First-principles data

r2SCAN+rVV10 run on full-Heusler ZrNi₂Sn finished: calculated band gap = 0.0 eV; vs measured: band gap = 0 eV (Heusler, a metal, no gap)
DFT-r2SCAN run on Rh₃In₂Pb (P6/mmm) finished: calculated band gap = 0.0 eV
HSEsol run on fluorite cerium(IV) oxide, (001)-plane biaxial strain: -0.75% finished: calculated band gap = 3.5 eV; vs measured: unstrained CeO2 (Fm-3m): band gap = 3.2 eV (approximate value)
DFT-HSE06 run on CoAuSe₂Br₄ (C2/c) finished: calculated band gap = 1.6 eV
MS2 run on dipotassium hexachlorotungstate (Fm3̄m) finished: calculated band gap = 0.0 eV
DFT-HSE06 run on Na₃RhH₄ (Immm) finished: calculated band gap = 0.1 eV